Simulation summary

Within r2SCAN+rVV10, CeRb3Se8Y3 (R-3m, No. 166) is found to have an E_above_hull of 26 meV atom⁻¹, a cohesive energy per atom of 4.76 eV/atom and a calculated density of 4.46 g cm⁻³.